First-principles data

Compound; Symmetry; Method; Principal EFG component Vzz at the F site [×10²¹ V/m²]; Asymmetry parameter of the electric field gradient at F
C11H9FN2O3; #2; r²SCAN+rVV10; 27.4; 0.17